DFT results

formula	space group	theory	result
Co1 Ga2 Ni1	Fm-3m	r²SCAN	conventional cell volume (Z = 4) 191.0 Å³
K2Na2ThS4	C2/m	GGA-PBEsol	unit cell volume (18 atoms) 528.5 Å³
Ag1 Cs2 F6 Ga1	R-3m	r²SCAN	unit-cell volume (hexagonal axes) 1079 Å³; number of atoms in the cell 60; volume per atom 17.99 Å³
Cu1 F6 Li3	R3	r²SCAN	volume of the unit cell (hexagonal axes, 30 atoms) 283.0 Å³; volume per atom 9.434 Å³